{"formula": "Mg3B7O13F", "sg": "R3c", "case": "at 300 K", "xc": "r²SCAN", "lattice thermal conductivity κ_L of an individual 100 nm crystallite along the a axis [W m⁻¹ K⁻¹]": 7.9, "intragranular κ_lat along the b axis (grain size 100 nm) [W m⁻¹ K⁻¹]": 7.9, "phonon thermal conductivity in the c direction inside one 100 nm grain [W m⁻¹ K⁻¹]": 7.7}
{"formula": "trigonal MgInGaF₆", "sg": "No. 149", "case": "T/K = 300", "xc": "r²SCAN", "lattice thermal conductivity κ_L of an individual 100 nm crystallite along the a axis [W m⁻¹ K⁻¹]": 1.3, "intragranular κ_lat along the b axis (grain size 100 nm) [W m⁻¹ K⁻¹]": 1.3, "phonon thermal conductivity in the c direction inside one 100 nm grain [W m⁻¹ K⁻¹]": 0.40}
{"formula": "tetragonal CuGaI₄", "sg": "No. 82", "case": "T/K = 300", "xc": "r2SCAN+rVV10", "lattice thermal conductivity κ_L of an individual 100 nm crystallite along the a axis [W m⁻¹ K⁻¹]": 0.57, "intragranular κ_lat along the b axis (grain size 100 nm) [W m⁻¹ K⁻¹]": 0.57, "phonon thermal conductivity in the c direction inside one 100 nm grain [W m⁻¹ K⁻¹]": 0.93}
{"formula": "tetragonal AgGaGeO₄", "sg": "No. 82", "case": "T/K = 300", "xc": "r²SCAN", "lattice thermal conductivity κ_L of an individual 100 nm crystallite along the a axis [W m⁻¹ K⁻¹]": 2.0, "intragranular κ_lat along the b axis (grain size 100 nm) [W m⁻¹ K⁻¹]": 2.0, "phonon thermal conductivity in the c direction inside one 100 nm grain [W m⁻¹ K⁻¹]": 1.5}
{"formula": "monoclinic CuMg₂V₂O₈", "sg": "No. 14", "case": "T/K = 300", "xc": "r²SCAN", "lattice thermal conductivity κ_L of an individual 100 nm crystallite along the a axis [W m⁻¹ K⁻¹]": 4.7, "intragranular κ_lat along the b axis (grain size 100 nm) [W m⁻¹ K⁻¹]": 4.8, "phonon thermal conductivity in the c direction inside one 100 nm grain [W m⁻¹ K⁻¹]": 4.2}
{"formula": "Y2ScInS6", "sg": "R3", "case": "at 300 K", "xc": "r²SCAN", "lattice thermal conductivity κ_L of an individual 100 nm crystallite along the a axis [W m⁻¹ K⁻¹]": 1.6, "intragranular κ_lat along the b axis (grain size 100 nm) [W m⁻¹ K⁻¹]": 1.6, "phonon thermal conductivity in the c direction inside one 100 nm grain [W m⁻¹ K⁻¹]": 1.7}
{"formula": "tetragonal MgInCrO₄", "sg": "No. 91", "case": "T/K = 600", "xc": "r2SCAN+U", "lattice thermal conductivity κ_L of an individual 100 nm crystallite along the a axis [W m⁻¹ K⁻¹]": 4.7, "intragranular κ_lat along the b axis (grain size 100 nm) [W m⁻¹ K⁻¹]": 4.7, "phonon thermal conductivity in the c direction inside one 100 nm grain [W m⁻¹ K⁻¹]": 5.0}
{"formula": "Co3B7O13I", "sg": "R3c", "case": "at 300 K", "xc": "r2SCAN+U", "lattice thermal conductivity κ_L of an individual 100 nm crystallite along the a axis [W m⁻¹ K⁻¹]": 4.0, "intragranular κ_lat along the b axis (grain size 100 nm) [W m⁻¹ K⁻¹]": 4.0, "phonon thermal conductivity in the c direction inside one 100 nm grain [W m⁻¹ K⁻¹]": 4.5}